| compound | method | remark | result |
|---|---|---|---|
| Ta3Zr/a-HfSiO4 gate stack | r2SCAN with HSE06 band edges | a learned potential made the glass; doubtful | hole Schottky barrier 4.768 eV |
| crystalline W3Al/a-HfO2 gate stack | r2SCAN with HSE06 band edges | a learned potential made the glass; doubtful | hole Schottky barrier 4.003 eV |
| InBi on GaN(10-10) | r2SCAN with HSE06 band edges | this method failed its lab check | hole Schottky barrier 2.17 eV |
| Ir3Co/a-HfSiO4 gate stack | r2SCAN with HSE06 band edges | a learned potential made the glass; doubtful | hole Schottky barrier 3.65 eV |
| crystalline NbC on amorphous Al2O3 | r2SCAN with HSE06 band edges | a learned potential made the glass; doubtful | hole Schottky barrier 4.175 eV |
| crystalline NbTiN2 on amorphous HfO2 | r2SCAN with HSE06 band edges | a learned potential made the glass; doubtful | hole Schottky barrier 4.357 eV |
| W in contact with β-Ga2O3(100) | r2SCAN with HSE06 band edges | this method failed its lab check | hole Schottky barrier 3.19 eV |
| a-Y0.8Sc0.2O1.09N0.27 on a GaN substrate | r2SCAN with hybrid band edges | a learned potential made the glass | VBO (barrier for holes from the semiconductor into the insulator) -0.695 eV |